| Crystal | Symmetry | System | Functional | Remark | Elastic Debye temperature [K] | lab value |
|---|---|---|---|---|---|---|
| monoclinic AgAl2S3I | Cm | - | DFT (PBEsol) | - | 253.2 | - |
| monoclinic V5Pd7 | C2/m | - | DFT (PBEsol) | - | 417.6 | - |
| monoclinic HfNb2MoC4 | C2/m | - | DFT (PBEsol) | - | 677.2 | - |
| orthorhombic Sr3Zn2Sn2 | Immm | - | DFT (PBEsol) | - | 233.3 | - |
| cubic TaCo | Pm-3m | - | r2SCAN meta-GGA | not the ground state | 365.6 | - |
| monoclinic Y2Sn3Si2 | C2/m | - | r2SCAN meta-GGA | - | 224.3 | - |
| tetragonal TiZnIn2 | P4/mmm | - | DFT (PBEsol) | - | 335.9 | - |
| tetragonal VPt2Ag | P4/mmm | - | HSE06 hybrid DFT | - | 303.6 | - |
| orthorhombic TaCu2Co3Al3 | Amm2 | - | MACE-MPA-0 (machine-learned potential) | - | 366.3 | - |
| monoclinic lead antimonate | C2/m | - | SOGGA | - | 163.7 | - |
| orthorhombic HfZrCuAgSn4 | Pmm2 | 1/1 superlattice | PET-OMat-S (machine-learned potential) | - | 255.6 | - |
| rhombohedral niobium diboride | R-3m | - | DFT (PBEsol) | - | 731.1 | NbB2 (P6/mmm): Debye temperature = 606 K (calorimetric, low temperature, acoustic modes only convention, low-temperature heat capacity) |